DFT results

crystal; symmetry; case; functional; remark; result; observed
layered hexagonal AlN; -; -; PBE; doubtful; static permittivity 29.1; AlN (wurtzite, P63mc): static permittivity 8.8
RbNaNi₂F₆; P4/mmm; -; r2SCAN+rVV10; -; volume 12.5 Å³ per atom; -
YInF₆; P4/mmm; (110) in-plane biaxial strain of +1.5%; GW (G0W0@PBEsol); -; calculated smallest direct gap 8.588 eV; -
TlVF₃; P6₃mc; -; r2SCAN+U; -; density 6.06 g/cm³; -